Compound  Symmetry  Functional  Fermi-level density of states [per eV per atom]
SmTl3  Pm-3m  r²SCAN  0.47
Ba2AgZnSn2  P-6m2  r²SCAN  0.39
HgPtCs2  No. 164  r²SCAN  0.35
Fe3Co2Ga3  R3m  r²SCAN  0.52
AgCuZr2  No. 99  r²SCAN  0.56
MnCoS4  No. 14  r²SCAN  0.24
Pt4NiTa  No. 65  r²SCAN  0.68
Sb2Po2Se  R-3m  r2SCAN+rVV10  0.001
CaBa3Sb2  No. 71  r2SCAN+rVV10  0.37
Y2NiIn2Sn4  Cmmm  r²SCAN  0.42
Co2LaSbAs  No. 129  r²SCAN  0.41
La5Ge2Bi  No. 140  r²SCAN  0.77
MnRu2  Cm  r²SCAN  0.73
SnSbAs  No. 156  r2SCAN+rVV10  0.53
SnMoW  No. 139  r²SCAN  0.26
SnAg2La2  No. 127  r²SCAN  0.60
Ga3NiY4  No. 25  r²SCAN  0.68
Sc3Sb2  Pnma  r²SCAN  0.68
Cu14RhMn  No. 38  r²SCAN  0.33
ZnY5Se4  No. 87  r²SCAN  0.30
V5Ge3C  No. 193  r²SCAN  0.60
TiHfGe  No. 189  r²SCAN  0.45
Au6Pd5Mn  No. 65  r²SCAN  0.38
Nb3CSb  Cmcm  r²SCAN  0.50